Simulation summary

When orthorhombic Sc$_4$BCl$_6$ in Pbam, No. 55 is calculated with r²SCAN, the average self-force constant of Sc is 149 N/m, the average self-force constant of B is 165 N/m and the average self-force constant of Cl is 78 N/m.